{"compound": "TiCoGeSi", "space_group": "Pmn21", "system": "(100) surface, 5.7 Å film", "method": "WC", "remark": "doubtful: it includes the strain energy of another functional's geometry", "surface energy [J/m²]": 1.63}
{"compound": "Ba2ZnO3", "space_group": "Cmc21", "method": "PBEsol", "electron effective mass [electron masses]": 0.42}
{"compound": "Gd2W4O15", "space_group": "P21/c", "system": "T = 300 K", "method": "r²SCAN", "frequency below which heat is carried (50%) [cm-1]": 28}
{"compound": "V2Pd5", "space_group": "C2/c", "system": "(001) facet, t_film = 10.4 Å", "method": "PBEsol", "mean distance to the nearest neighbour [Å]": 2.525, "distance between the film's outermost nuclei [Å]": 9.591, "shortest distance between two atoms [Å]": 2.405}
{"compound": "monoclinic BiVO4(11-1) covered by tetragonal CsN3(100)", "method": "r2SCAN+rVV10 with HSE06 band edges", "valence offset (film less substrate) [eV]": 0.104, "conduction offset (film less substrate) [eV]": 2.37}
{"compound": "cubic double perovskite Sr2CrNbO6", "system": "ferromagnetic (111) planes stacked antiferromagnetically", "method": "PBEsol", "volume [Å³ per atom]": 12.0}
{"compound": "PbSn2O6", "space_group": "Pbcn", "system": "(130) facet", "method": "r²SCAN", "surface ionization energy [eV]": 7.40}
{"compound": "Fe3Ir2Pt4Ni3", "space_group": "P2/m", "system": "fixed Fe3Co2Pt4Ni3 cell", "method": "HSE06", "density of states within about 0.4 eV of the Fermi level [states/eV per atom]": 0.267, "spin polarisation near the Fermi level [%]": -9.43, "largest spin moment on one atom [μB]": 3.614}